Computed values

ZrZnAl (P-6m2) was studied in DFT (r2SCAN) (remark: metallic, and in good metals electrons carry most of the heat), where its K/μ equals 1.33, its longitudinal wave speed cL equals 6.33 km s⁻¹, its vt equals 3.88 km s⁻¹, its Debye-averaged speed of sound equals 4.28 km s⁻¹, its characteristic Debye temperature Θ equals 492 K and its κ_min equals 1.2 W/m·K.
InS (C2/m) was studied in r2SCAN+rVV10, where its K/μ equals 1.76, its longitudinal wave speed cL equals 3.48 km s⁻¹, its vt equals 1.98 km s⁻¹, its Debye-averaged speed of sound equals 2.20 km s⁻¹, its characteristic Debye temperature Θ equals 229 K and its κ_min equals 0.51 W/m·K.